DFT results

r2SCAN+rVV10 and r2SCAN predicts that PtGeS₄ (space group C2/m, no. 12) has a mean energy of the longitudinal polar phonons of 31 meV.
DFT-r2SCAN gives barium aluminum tantalum oxide (BaAlTaO₅) (space group C2/c, no. 15) a mean energy of the longitudinal polar phonons of 72 meV.
DFT-r2SCAN gives scandium rhodium fluoride (ScRhF₆) (space group R3̄, no. 148) a mean energy of the longitudinal polar phonons of 70 meV.
r2SCAN+rVV10 and r2SCAN predicts that Ba4Se3S (space group R-3m) has a mean energy of the longitudinal polar phonons of 24 meV.